cesium titanium fluoride (CsTiF5) (space group #123) by DFT-PBEsol => formation energy -3.33 eV per atom
Mg3BN3 (space group P4/mmm) by r²SCAN+rVV10 (remark: without LO-TO splitting) => highest zone-center phonon 1776 cm⁻¹
BaSr intermetallic (space group #221) by DFT-r2SCAN => formation energy 0.02 eV per atom
ClHLi2 (space group #166) by DFT (LDA) => depth of absorption at 30.4 nm by TDDFT 458.5 nm, depth of absorption at 58.4 nm by TDDFT 19.1 nm, reflectance at 30.4 nm by TDDFT 0.13 %, reflectance at 58.4 nm by TDDFT 3.2 %, depth of absorption at 30.4 nm over that at 58.4 nm 24.1